Calculated properties

We ran Boltzmann equation in r2SCAN on TiLaSbO6 in P312 and found that its relative coherence contribution to the lattice thermal conductivity at room temperature (BTE, r2SCAN) is 5.00 %, its ratio of largest to smallest principal lattice thermal conductivity at room temperature from the phonon Boltzmann equation at the r²SCAN level is 1.24, its lattice contribution to the thermal conductivity along the least conducting axis at room temperature, calculated by solving the BTE with the r²SCAN functional is 4.27 W/(m·K), its ⟨Γ/ω⟩ (phonon BTE, r2SCAN, 300 K) is 2.00 % and its average lattice thermal conductivity at room temperature (r2SCAN) is 4.95 W/(m·K).
When MAX-phase InZr2N (uniaxially strained by +1.5% along [0001]) is calculated with PET-OMat-S (machine-learned potential) (remark: without LO-TO splitting), the highest phonon wavenumber at q = 0 (without LO–TO splitting) is 502 cm⁻¹.
We ran PBEsol+DMFT at 600 K on YCu3Cr4O12 in Im-3 (double counting: following, bands: pbesol, kelvin: 600) and found that its relative DMFT spectral weight of the magnetic ions at the poorer gap edge (taken as 0 for no gap or a gap set by a wide band) is 0.00 %.
We ran r²SCAN on CuPd2F6 in Pbcn and found that its ΔHf is -1.54 eV atom⁻¹.
We ran r2SCAN+rVV10 on In2K3RbCl6 in C2/m and found that its conduction-band density-of-states effective mass is 1.2 m_0, its effective DOS Nc (T = 300 K) is 3.3e+19 per cm³, its energy separation to the next conduction band is 0.02 eV, its hole effective mass is 12 m_0, its m*_DOS,h is 16 m_0 and its effective valence band density of states (300 K) is 1.6e+21 per cm³.
When CrMg30CaO32 in P4/mmm is calculated with r2SCAN+U, the electron occupation of the 3d subshell per chromium atom is 4.5, the normalized first moment of the occupied Cr 3d projected density of states about the VBM is -2.70 eV, the electron occupation of the 2p subshell per oxygen atom is 5.5 and the normalized first moment of the occupied O 2p projected density of states about the VBM is -5.63 eV.
When FrAmS2O8 in P-1 is calculated with r²SCAN, the energy above the ground-state hull is 0.0 meV per atom, the D_calc is 4.87 g/cc and the formation energy per atom including spin-orbit coupling is -2.098 eV atom⁻¹.
We ran r²SCAN on Al2V5C3 in R-3m and found that its average frequency weighted by the V partial VDOS is 293 cm⁻¹, its average frequency weighted by the Al partial VDOS is 272 cm⁻¹ and its average frequency weighted by the C partial VDOS is 645 cm⁻¹.
We ran r²SCAN on InPt4Nd in F-43m (remark: has imaginary modes; without LO-TO splitting) and found that its highest phonon wavenumber at q = 0 (without LO–TO splitting) is 227 cm⁻¹.
We ran r2SCAN+U on ScCoLa2O6 in Fm-3m and found that its bulk modulus divided by modulus of rigidity is 1.82, its longitudinal wave velocity is 7.14 km/s, its sound velocity vT (shear mode) is 4.02 km/s, its average speed of sound is 4.47 km/s, its Debye temp. is 584 K and its minimal lattice thermal conductivity (k_min) is 1.6 W/(m·K).
We ran r2SCAN + spin-orbit coupling on Sn2FeZr3Hf3 in P-62m and found that its MCA constant is 0.51 MJ/m³ and its magneto-crystalline anisotropy energy E_MCA is 0.61 meV per magnetic atom.
We ran HSE06 + spin-orbit coupling on holes in InScS2 in R3m and found that its (PF/τ)_max (300 K) is 3.5 ×10¹⁰ W/(m K² s), its (PF/τ)_max (600 K) is 9.2 ×10¹⁰ W/(m K² s) and its (PF/τ)_max (900 K) is 16 ×10¹⁰ W/(m K² s).
We ran r²SCAN on Zr7Rh3 in P63mc and found that its optical absorption per unit volume of a small spherical particle in water between 400 and 700 nm is 14 μm²/μm³ and its optical absorption per unit volume of a small spherical particle in water between 700 and 1350 nm is 4.1 μm²/μm³.
When PtPdNiHf in Pmmm is calculated with r²SCAN, the plasma energy ħω_p is 2.53 eV, the root mean square (RMS) electron velocity on the Fermi surface is 5.88 ×10⁵ m/s, the ρ0 × λ is 54.8 ×10⁻¹⁶ Ω m², the ωp,min is 2.43 eV, the largest intraband plasma frequency is 2.60 eV and the ρλ product along the best axis is 51.1 ×10⁻¹⁶ Ω m².
When a neutral vacancy on the vanadium sublattice in Ga4V2Zr in I4/mmm (V-rich) is calculated with r²SCAN, the ΔEf without atomic relaxation is 2.28 eV and the variation of the total magnetic moment is 2.2 Bohr magnetons.
We ran GGA-PBEsol on RhTa5 in C2/m (remark: without LO-TO splitting) and found that its highest phonon wavenumber at q = 0 (without LO–TO splitting) is 192 cm⁻¹.
We ran r2SCAN + spin-orbit coupling on holes in RuAsTe in P21/c (remark: The undoped crystal's own electrons and holes change the coefficient by 10 μV/K or more up to 10¹⁹ per cm³ at 900 K, and the second set's often at heavier doping and lower temperature too. Those values hang on the gap, and on giving electrons and holes the same relaxation time. r2SCAN usually makes a gap too narrow. HSE06 gives these bands a gap of 1.60 eV) and found that its S (600 K, doping 1e+18 cm⁻³) is 733 μV/K, its S (600 K, doping 1e+19 cm⁻³) is 536 μV/K, its S (600 K, doping 1e+20 cm⁻³) is 344 μV/K and its S (600 K, doping 1e+21 cm⁻³) is 175 μV/K.
We ran r²SCAN on Al3Pd2Ac in P6/mmm and found that its lightness (L*) is 80, its a* value is 1, its CIELAB b* (+ yellow, − blue) is 7 and its C* value in CIELAB color space is 7.
When double perovskite CaBa2TeO6 is calculated with r²SCAN, the conduction-band density-of-states effective mass is 0.49 m_0, the effective DOS Nc (T = 300 K) is 8.6e+18 per cm³, the energy separation to the next conduction band is 1.16 eV, the hole effective mass is 2.5 m_0, the m*_DOS,h is 7.9 m_0 and the effective valence band density of states (300 K) is 5.5e+20 per cm³.
We ran r²SCAN on Ni81P19 glass (remark: a learned potential made the glass) and found that its material density is 8.24 g/cc.
When Y5B2 in P21/c is calculated with r²SCAN (remark: the magnetic order is undecided), the highest magnetic moment on any atom is 0.33 Bohr magnetons, the μ_0M_s is 0.00 T, the absolute value of the spin polarization at EF is 0.00 % and the energy change from FM to the most stable non-FM ordering is -2 meV per magnetic atom.
We ran r2SCAN+rVV10 on P4/mmm MnIr(112) on Fm-3m UN2(110) and found that its shortest distance across the interface is 1.94 Å and its interface dipole Δ is 0.85 eV.
When InRhHf4 in P4/mmm (-2.4% equibiaxial strain in (001)) is calculated with GGA-PBEsol, the lowest ω_opt(Γ) (< 0 if imaginary) is 55.70 cm⁻¹.
When KFrS in P4/nmm is calculated with r2SCAN+rVV10, the hole effective mass in the ab plane is 2.0 m_0 and the effective mass of holes in the c direction is 3.5 m_0.